DFT results

MnP-type IrSi (Pnma), (011) surface by DFT (r2SCAN) (remark: on (011), nearest to Ir) => barrier to splitting gaseous H2 in r2SCAN 0.08 eV, transition-state energy for splitting H2 in r2SCAN 0.08 eV